First-principles data

formula & space group & system & theory & result \\
\hline
Tl2CrBr4 & I4/mmm & - & r2SCAN+U+rVV10 & PDOS(E$_{F}$) of thallium 6s orbitals per eV per atom of Tl 0.002; PDOS(E$_{F}$) of thallium 6p orbitals per eV per atom of Tl 0.010; PDOS(E$_{F}$) of chromium 3d orbitals per eV per atom of Cr 0.47; PDOS(E$_{F}$) of bromine 4p orbitals per eV per atom of Br 0.048 \\
TaW2MoN4 & Pmm2 & - & GGA-PBEsol & room-temperature resistivity 34.3 μΩ-cm \\
tetragonal Sc$_{4}$ZrAg$_{3}$ & P4/mmm & - & HSE & electronic DOS in a window of about ±0.4 eV centered on the Fermi energy 0.765 states/eV per atom \\
orthorhombic Ca$_{5}$Pd & Pnma & - & r²SCAN & bulk resistivity times mean free path along the axis where the product is largest 32.1 ×10⁻¹⁶ Ω m² \\
orthorhombic Rb$_{3}$U$_{2}$O$_{7}$ & Cmcm & - & r2SCAN+U & net spin moment 0.08 Bohr magnetons per atom \\
TbTe3 & Cmcm & - & r2SCAN+rVV10 & shear modulus G 25.2 GPa; Young modulus 64.0 GPa; Poisson's coefficient ν 0.27; theoretical density 7.51 g/cm³; bulk modulus (K) 41.7 GPa; A^U 2.0 \\
cubic LaMgIr$_{4}$ & F$\bar{4}$3m & - & r²SCAN & CIELAB lightness L* 85; CIELAB a* 5; b* value -5; CIE 1976 a,b chroma 6 \\
monoclinic ordered YAgTe$_{0.5}$Se$_{1.5}$ & Cm & - & GGA-PBEsol & enthalpy of formation -1.14 eV atom⁻¹ \\
ZnCN2 & I-42d & - & r²SCAN & NLO coefficient d$_{powder}$ 0.21 pm/V; maximum second-order NLO coefficient d for co-polarized fundamental and SH waves 0.29 pm/V; nonlinear optical Miller delta δ$_{M}$ 0.014 pm/V \\
CsIn(HPO4)2 & P-1 & - & r²SCAN & average Cs Bader charge 0.92 e; average In Bader charge 2.14 e; average H Bader charge 0.66 e; average P Bader charge 3.88 e; average O Bader charge -1.52 e \\
orthorhombic WCo$_{3}$ & Pmmn & (001)-oriented surface, terminated by 2 Co over Co & r²SCAN & magnetic moment within the atomic spheres of the uppermost Co atoms 1.67 Bohr magnetons \\
tetragonal CuAl & P4/mmm & - & r²SCAN & spectral width of the hyperbolic regime 0.00 eV; interband ε$_{2}$ averaged over 800–2500 nm 51 \\